First-principles data

DFT-PBEsol predicts that ferric titanate in Cmcm (temperature: 300, grain: 50) (remark: without scattering by spins) has a lattice thermal conductivity along the most conductive direction at 300 K from the Boltzmann transport equation with PBEsol of 7.09 W/m·K, a PBEsol-BTE mean phonon thermal conductivity at 300 K neglecting phonon-isotope scattering of 6.27 W/m·K, a κ_lat (a axis, 300 K, PBEsol BTE) of 6.10 W/m·K, a PBEsol phonon thermal conductivity in the b direction at 300 K from Boltzmann transport theory of 5.59 W/m·K and a phonon contribution to the thermal conductivity along c at 300 K (Peierls–Boltzmann equation, GGA-PBEsol) of 7.09 W/m·K.